amorphous titanium-oxygen (33.3 at.% Ti and 66.7 at.% O), Co_i defect, averaged over sites / HSE (remark: this method failed its lab check; a learned potential made the glass) / effective Hubbard correlation energy U of the defect in the +2 charge state: 2.20 eV
amorphous tellurium-oxygen (33.3 at.% Te and 66.7 at.% O), holes trapped by the film itself, averaged over sites / HSE (remark: this method failed its lab check; a learned potential made the glass) / effective Hubbard correlation energy U of the defect in the +1 charge state: -0.88 eV
amorphous silicon-nitrogen-oxygen (40 at.% Si, 40 at.% N and 20 at.% O), Bi_Si defect, averaged over sites / HSE (remark: this method failed its lab check in oxides; a learned potential made the glass; only 2 of 6 sites gave a value) / effective Hubbard correlation energy U of the defect in the -1 charge state: 3.82 eV
amorphous zirconium-silicon-oxygen (16.7 at.% Zr, 16.7 at.% Si and 66.7 at.% O), H_i defect, averaged over sites / HSE (remark: this method failed its lab check; a learned potential made the glass; only 3 of 6 sites gave a value) / effective Hubbard correlation energy U of the defect in the 0 charge state: -1.31 eV
amorphous niobium-oxygen (28.6 at.% Nb and 71.4 at.% O), Cl_O defect, averaged over sites / HSE (remark: this method failed its lab check; a learned potential made the glass) / effective Hubbard correlation energy U of the defect in the 0 charge state: 0.16 eV
amorphous aluminum-hafnium-oxygen (25 at.% Al, 12.5 at.% Hf and 62.5 at.% O), Ge_Al defect, averaged over sites / HSE (remark: this method failed its lab check; a learned potential made the glass) / effective Hubbard correlation energy U of the defect in the 0 charge state: -0.97 eV
amorphous Si3N4, vanadium substituting for silicon, averaged over sites / HSE (remark: this method failed its lab check in oxides; a learned potential made the glass) / effective Hubbard correlation energy U of the defect in the 0 charge state: 1.29 eV